Computed values

Crystal, Space group, Theory, Result
Ba3C2N4, "Immm, orthorhombic", r²SCAN, average volume of barium atoms by Bader partitioning 29.3 Å3; average volume of carbon atoms by Bader partitioning 7.5 Å3; average volume of nitrogen atoms by Bader partitioning 17.3 Å3
PuC10O2N2H10Cl4, "P-1, triclinic", r2SCAN+rVV10, average volume of nitrogen atoms by Bader partitioning 13.9 Å3; average volume of hydrogen atoms by Bader partitioning 4.7 Å3; average volume of plutonium atoms by Bader partitioning 15.7 Å3; average volume of carbon atoms by Bader partitioning 10.4 Å3; average volume of oxygen atoms by Bader partitioning 16.8 Å3; average volume of chlorine atoms by Bader partitioning 33.0 Å3
C6H12N2O8S2, "P-1, triclinic", r2SCAN+rVV10, average volume of carbon atoms by Bader partitioning 10.6 Å3; average volume of hydrogen atoms by Bader partitioning 3.4 Å3; average volume of oxygen atoms by Bader partitioning 17.2 Å3; average volume of nitrogen atoms by Bader partitioning 12.7 Å3; average volume of sulfur atoms by Bader partitioning 3.7 Å3
PdFeV6, "Pm-3, cubic", r²SCAN, average volume of vanadium atoms by Bader partitioning 11.5 Å3; average volume of iron atoms by Bader partitioning 16.4 Å3; average volume of palladium atoms by Bader partitioning 19.7 Å3
LaY2Zn4Si4, Immm, r²SCAN, average volume of lanthanum atoms by Bader partitioning 21.5 Å3; average volume of yttrium atoms by Bader partitioning 16.6 Å3; average volume of zinc atoms by Bader partitioning 17.0 Å3; average volume of silicon atoms by Bader partitioning 21.9 Å3
Ti3NbRh2, P4/mmm, r²SCAN, average volume of titanium atoms by Bader partitioning 10.5 Å3; average volume of niobium atoms by Bader partitioning 20.5 Å3; average volume of rhodium atoms by Bader partitioning 20.7 Å3
Au2O3, "Fdd2, orthorhombic", r²SCAN, average volume of gold atoms by Bader partitioning 16.6 Å3; average volume of oxygen atoms by Bader partitioning 11.0 Å3
La2SeCl2, "R-3m, rhombohedral", r2SCAN+rVV10, average volume of lanthanum atoms by Bader partitioning 23.6 Å3; average volume of selenium atoms by Bader partitioning 31.5 Å3; average volume of chlorine atoms by Bader partitioning 33.2 Å3